{"formula": "rhombohedral CaCu3MnRu3O12", "sg": "R-3", "xc": "r²SCAN+U", "spin polarisation at Fermi level [%]": 100}